P-type carriers in α-gallium nitride was studied in PBEsol on HSE06 bands+SOC, where its conductivity effective mass m*_a (300 K) equals 1.4 m₀ and its conductivity effective mass m*_σ along c (T = 300 K) equals 1.7 m₀.
AgMgInF₆ (space group P4₂nm) was studied in r²SCAN, where its principal EFG component V_zz at the Ag site equals -4.22 ×10²¹ V/m², its Ag-site field-gradient asymmetry parameter equals 0.45, its principal EFG component V_zz at the Mg site equals 0.28 ×10²¹ V/m², its Mg-site field-gradient asymmetry parameter equals 0.91, its size of the Mg NMR quadrupolar coupling C_Q equals 1.35 MHz and its highest zero-field quadrupole resonance frequency of the Mg nuclei equals 0.363 MHz.